Simulation summary

compound, functional, remark, ΔE_v (film relative to the substrate) [eV], ΔE_c (film relative to the substrate) [eV]
HfSe3(10-1)/BaSnO3(110) interface, r2SCAN+rVV10 with HSE06 band edges, -, 2.84, 1.09
cubic CdS(100)/Ba2OTe(001) interface, r2SCAN+rVV10 with HSE06 band edges, -, -0.430, -0.736
Pmc21 ScAlN2(010) [wurtzite (10-10)] on Pnma PrScO3(001), r2SCAN+rVV10 with HSE06 band edges, 4f levels left out, 2.23, 0.38
"CsPbCl3(100)/CuInS2(110) interface, fit 2", r2SCAN+rVV10 with HSE06 band edges, -, -0.188, 0.176
Fm-3m PbTe(100) on Fm-3m SnTe(100), r2SCAN+rVV10 with HSE06 band edges, -, -0.735, -0.604
Bi2Al4O9(010)/SrMg2Sb2(10-11) interface, r2SCAN+rVV10 with HSE06 band edges, -, -3.49, -0.92
InSb(110)/AgAuF4(110) interface, r2SCAN+rVV10 with HSE06 band edges, -, 1.39, -0.82
I41/amd ScVO4(100) on I-42d AgGaTe2(101), r2SCAN+rVV10 with HSE06 band edges, -, -3.75, -0.67